We ran r²SCAN+rVV10 on cubic SrHg (111) grown on fcc Au (111) and found that its work of separation per unit area is 1.87 J/m², its minimum interfacial distance is 2.83 Å and its contact potential difference Φ(SrHg) − Φ(Au) is -2.15 eV.
We ran r²SCAN+rVV10 on C15 PrMg2 (111) grown on fcc Cu (111), coincidence cell 4 and found that its work of separation per unit area is 2.54 J/m², its minimum interfacial distance is 2.52 Å and its contact potential difference Φ(PrMg2) − Φ(Cu) is -1.62 eV.
When Cmce Ga(100) on Fm-3m PtSn2(111) is calculated with r²SCAN+rVV10, the work of separation per unit area is 1.11 J/m², the minimum interfacial distance is 2.73 Å and the contact potential difference Φ(Ga) − Φ(PtSn2) is 0.220 eV.
We ran r²SCAN+rVV10 on cubic RbBr (110) grown on trigonal SiO2 (01-11) and found that its work of separation per unit area is 0.254 J/m², its minimum interfacial distance is 2.28 Å and its interface dipole Δ is -1.89 eV.
We ran r²SCAN+rVV10 on cubic ZrMo2 (111) grown on monoclinic Te2O5 (001) (remark: this method failed a lab check: work of separation) and found that its work of separation per unit area is 3.97 J/m².
We ran r²SCAN+rVV10 on tetragonal Zr9S2 (101) grown on trigonal CaMg2As2 (0001) (remark: this method failed a lab check: work of separation) and found that its work of separation per unit area is 1.84 J/m².
We ran r²SCAN+rVV10 on fcc Au (111) grown on hexagonal MgTe (10-10) (remark: this method failed a lab check: work of separation) and found that its work of separation per unit area is 0.97 J/m².
We ran r²SCAN+rVV10 on fcc Pd (111) grown on InSe (0001) (P6_3/mmc) (remark: this method failed a lab check: work of separation) and found that its work of separation per unit area is 1.10 J/m².
We ran r²SCAN+rVV10 on hexagonal MnAs (10-10) grown on cubic SrTiO3 (100), coincidence cell 2 (remark: this method failed a lab check: work of separation) and found that its work of separation per unit area is 0.710 J/m².
When rhombohedral Bi2Te2Se (0001) grown on hexagonal CdS (0001)A is calculated with r²SCAN+rVV10, the work of separation per unit area is 0.364 J/m², the minimum interfacial distance is 3.19 Å and the interface dipole Δ is -0.524 eV.
When C49 ZrSi2 (001) grown on rhombohedral Bi4Se3 (0001) is calculated with r²SCAN+rVV10, the work of separation per unit area is 0.69 J/m², the minimum interfacial distance is 2.82 Å and the contact potential difference Φ(ZrSi2) − Φ(Bi4Se3) is 0.01 eV.
We ran r²SCAN+rVV10 on monoclinic ZrS3 (001) grown on trigonal GeO2 (10-10) and found that its work of separation per unit area is 0.257 J/m² and its minimum interfacial distance is 2.29 Å.